First-principles data

Calculations on KHCl2 in I4/mcm with r2SCAN+rVV10 yield a conduction-band density-of-states effective mass of 0.43 m0, a CB effective density of states at 300 K of 7e+18 per cm³, a CB1–CB2 separation of 1.19 eV, an effective mass (holes) of 1.6 m0, a mdh* of 8.1 m0 and an effective DOS Nv (T = 300 K) of 5.8e+20 per cm³.
Calculations on a N-for-Se substitution (N_{Se}) in Tb3CuSiSe7 in P63 (6c site (0.1, 0.58, 0.74), most favorable growth conditions for this defect) with r2SCAN with HSE06 band edges (remark: further charges may be stable) yield a defect formation energy at the valence band maximum (q = +1) of 2.97 eV, a defect formation energy at the valence band maximum (q = 0) of 2.88 eV and a defect formation energy at the valence band maximum (q = -1) of 3.23 eV.
Calculations on Fe2PtCu in I4/mmm with r2SCAN meta-GGA yield a plasma frequency of 6.51 eV, a vF,rms of 6.01 ×10⁵ m/s, a bulk resistivity × electron mean free path of 8.62 ×10⁻¹⁶ Ω m², a min. plasma freq. of 6.44 eV, a largest principal plasma frequency of 6.64 eV and a resistivity–mean free path product along the best axis of 8.45 ×10⁻¹⁶ Ω m².
With HSE06 hybrid DFT, we obtain for a lattice vacancy (Va_{Ge}) in diamond-cubic germanium a (0/−) defect level above the top of the valence band of 0.17 eV, a (0/−) defect level below the bottom of the conduction band of 0.58 eV, a (−/2−) defect level above the top of the valence band of 0.33 eV, a (−/2−) defect level below the bottom of the conduction band of 0.42 eV, a (2−/3−) defect level above the top of the valence band of 0.58 eV and a (2−/3−) defect level below the bottom of the conduction band of 0.17 eV.
Calculations on Cu3Ag7 in Cm with r2SCAN meta-GGA yield a partial DOS of Cu 3d states at EF per eV and Cu atom of 0.084 and a partial DOS of Ag 4d states at EF per eV and Ag atom of 0.039.
With TASK, we obtain for Mn2TaNbO8 in P2 a maximum spin magnetic moment on a single atom of 3.848 μ_B.
With r2SCAN with HSE06 band edges, we obtain for a Mg-for-In substitution (Mg_{In}) in ordered In0.25Al0.75N in Cm (remark: further charges may be stable) an unpaired electron count at charge 0 of 1 and an unpaired electron count at charge -1 of 0.00.
With HSE06 hybrid DFT, we obtain for a Si-for-As substitution (Si_{As}) in zinc diarsenide (ZnAs2) in P43212 (8b site (0.17, 0.69, 0.45)) (remark: further charges may be stable) a (0/−) defect level above the top of the valence band of 0.45 eV and a (0/−) defect level below the bottom of the conduction band of 1.28 eV.
Calculations on TiCoRuGe in F-43m with r2SCAN meta-GGA yield a net spin moment of 0.00 Bohr magnetons per atom.
Calculations on a neutral vacant Sn site (Va_{Sn}) in alpha-tin(II) oxide (tin-rich environment) with r2SCAN+rVV10 yield a formation energy of 1.65 eV.
Calculations on ZrRhAs in F-43m with r2SCAN meta-GGA yield a wavenumber ν̃ of the most intense IR line of 222 1/cm, an intensity of the strongest infrared line of 865 km/mol, a total integrated IR intensity of 953 km/mol and a highest polar longitudinal optical phonon frequency of 259 1/cm.
Calculations on Sc2MgAl in P4/mmm with r2SCAN meta-GGA yield a C_abs/V of a small sphere in water (400–700 nm) of 19 μm²/μm³ and a C_abs/V of a small sphere in water (700–1350 nm) of 4.1 μm²/μm³.
Calculations on CdAlAsTe in R3m with r2SCAN meta-GGA yield a Debye characteristic temperature from elastic data of 246.9 K.
Calculations on Mg8MoCd7AlSn15As32 in P-4 with r2SCAN+rVV10 yield a bulk modulus B0 of 57 GPa.
With DFT (PBEsol), we obtain for nickelous oxide (NiO) in R-3m (under uniaxial strain of +1.5% in the [1-100] direction, other dimensions fixed) (remark: doubtful) an orientationally averaged effective hole mass (harmonic average) of 0.920 m0. Experimentally, unstrained NiO (rocksalt, Fm-3m) has a hole mass of 6 m_e.
With DFT (PBEsol), we obtain for rock-salt cadmium monoxide a DOS near EF (about ±0.2 eV) of 0.244 states/eV per atom, a ⟨vF⟩ of 2.312 10⁵ m/s, a modulus of rigidity (Hill average) of 48.25 GPa, a Young's modulus E in the Hill approximation of 130.4 GPa, a C11 of 214.2 GPa and a C12 of 111.4 GPa.